Q: What does r2SCAN+rVV10 give for hexagonal CdS(112̄0) on top of orthorhombic GeS(100)?
A: The interfacial work of separation is 0.30 J/m², the minimum atom–atom distance between film and substrate is 2.88 Å and the interfacial dipole is 0.42 eV.

Q: What does r²SCAN give for UNa₂SiO₆ (P4₂/m, No. 84)?
A: The calculated smallest same-k valence-to-conduction gap with SOC is 2.29 eV.

Task: estimate the r2SCAN+rVV10 result for GeVTe₆ (C2/m, No. 12).
Answer: electron DOS effective mass 1.0 m_0, effective density of states at the conduction band edge at 300 K 2.5e+19 cm^-3, energy of the next same-spin conduction band above the lowest conduction band 0.13 eV, hole effective mass mp* 0.24 m_0, hole DOS mass mdh 0.58 m_0 and VB effective density of states at 300 K 1.1e+19 cm^-3

Q: What does r²SCAN give for LiSbB₂O₆ (P2₁/c, No. 14)?
A: The electric field gradient Vzz at Li is 0.157 ×10²¹ V/m², the lithium electric field gradient (EFG) asymmetry parameter is 0.54, the modulus of the lithium nuclear quadrupole coupling e²Qq/h is 0.152 MHz, the highest-frequency Li NQR line is 0.080 MHz, the electric field gradient Vzz at Sb is -2.51 ×10²¹ V/m² and the antimony electric field gradient (EFG) asymmetry parameter is 0.96.